r2SCAN + SOC predicts that Ca2TiSiO6 in Fm-3m has a split-off energy Δ_so of 0.019 eV, a valence-band spin splitting of 0.00 meV, a valence-band spin-splitting coefficient α of 0.00 eV Å, a Δ_SO (conduction band) of 0.029 eV and a magnitude of the conduction-band spin splitting of 0.00 meV. r2SCAN + SOC predicts that AgLi2SbSe4 in I-4, No. 82 has a split-off energy Δ_so of 0.24 eV, a valence-band spin splitting of 0.00 meV, a magnitude of the conduction-band spin splitting of 0.00 meV and a conduction-band spin-splitting coefficient α of 0.08 eV Å.